DFT results

Crystal & Symmetry & System & Method & Remark & Result \\
\hline
baddeleyite-type HfO$_2$ & - & Ba–Zr defect pair ($\mathrm{Ba_{Hf}}$–$\mathrm{Zr_{Hf}}$) & PBE0 & - & binding energy (positive if they attract) (Ba_Hf(-2) + Zr_Hf(0) → Ba_Hf–Zr_Hf(-2)) 0.04 eV \\
alpha-quartz GeO$_2$ & - & Si–vacancy defect pair ($\mathrm{Si_{Ge}}$–$\mathrm{V_{O}}$) & r²SCAN & - & binding energy (positive if they attract) (Si_Ge(0) + v_O(0) → Si_Ge–v_O(0)) -1.04 eV \\
bixbyite In$_2$O$_3$ & Ia$\bar{3}$, #206 & indium–oxygen divacancy ($\mathrm{V_{In}}$–$\mathrm{V_{O}}$) & r²SCAN & the host may rearrange around v_In–v_O(+3); the host may rearrange around v_In(+1) & binding energy (positive if they attract) (v_In(+1) + v_O(+2) → v_In–v_O(+3)) 0.78 eV \\
wurtzite AlN & P63mc & C on N's site next to Li on Al's site & HSE06 & C_N–Li_Al(+3) can rearrange into a lower defect; C_N–Li_Al can rearrange into a lower defect & binding energy (positive if they attract) (C_N(+1) + Li_Al(+1) + h⁺ → C_N–Li_Al(+3)) 5.45 eV \\
ordered Hf$_{0.5}$Zr$_{0.5}$O$_2$ & Pc, #7 & Mg–Y defect pair ($\mathrm{Mg_{Hf}}$–$\mathrm{Y_{Zr}}$), alloy with ordered site occupancy & r²SCAN & the host may rearrange around Mg_Hf(0) & binding energy (positive if they attract) (Mg_Hf(0) + Y_Zr(-1) → Mg_Hf–Y_Zr(-1)) 0.41 eV \\
α-Al$_2$O$_3$ & R$\bar{3}$c, #167 & Si–H defect pair ($\mathrm{Si_{Al}}$–$\mathrm{H_{i}}$) & r²SCAN & - & binding energy (positive if they attract) (Si_Al(+1) + H_i(+1) → Si_Al–H_i(+2)) -0.38 eV; binding energy (positive if they attract) (Si_Al(+1) + H_i(-1) → Si_Al–H_i(0)) 0.59 eV; binding energy (positive if they attract) (Si_Al(0) + H_i(-1) → Si_Al–H_i(-1)) 1.76 eV \\
zinc-blende Si$_{0.5}$Ge$_{0.5}$ & - & vacancy–F defect pair ($\mathrm{V_{Ge}}$–$\mathrm{F_{i}}$), alloy with ordered site occupancy & HSE06 & v_Ge–F_i(+1) can rearrange into a lower defect; v_Ge–F_i can rearrange into a lower defect; v_Ge(0) can rearrange into a lower defect; F_i(+1) can rearrange into a lower defect; F_i can rearrange into a lower defect & binding energy (positive if they attract) (Fermi level at the valence band's top) 2.28 eV \\
anatase O$_2$Ti & I4$_1$/amd, #141 & oxygen–titanium divacancy ($\mathrm{V_{O}}$–$\mathrm{V_{Ti}}$) & r²SCAN & the host may rearrange around v_O–v_Ti(+1); the host may rearrange around v_Ti(-1) & binding energy (positive if they attract) (v_O(+2) + v_Ti(-1) → v_O–v_Ti(+1)) 1.27 eV \\